DFT results

Ni$_{6}$B$_{2}$As [Immm] was studied in r2SCAN, where its (ρλ)_max (worst transport axis) equals 17.2 ×10⁻¹⁶ Ω m². As measured, LuAgTe2 (trigonal, CuScS2 type, P3m1) has a density of 8.06 g/cm³ (X-ray). Within HSE06, LuAgTe$_{2}$ [P$\bar{4}$2$_{1}$m] is found to have an a-axis lattice constant of 7.087 Å, a c lattice constant of 4.602 Å, a calculated density of 7.731 g/cc, an average nearest-neighbor distance of 2.907 Å and a shortest nearest-neighbor distance of 2.870 Å. CaMg$_{4}$Cu$_{2}$ [Cmmm] was studied in r2SCAN, where its (ρλ)_max (worst transport axis) equals 11.3 ×10⁻¹⁶ Ω m². Within r2SCAN, KMgCl$_{3}$ [Pnma] is found to have a bandgap (r2SCAN, SOC not included) of 5.59 eV.